crystal & space group & system & functional & remark & result \\
\hline
La2BaO2 & I4/mmm & - & BLYP & doubtful: it relaxed to a cell whose proportions differ from the given one's by over 8% & V/N 34.5 Å^3/atom \\
NbLaBa2O6 & C2/m & substitutional Y on the Ba site & r2SCAN with HSE06 band edges & further charges may be stable & number of unpaired spins in charge state +1 0.00; number of unpaired spins in charge state 0 1 \\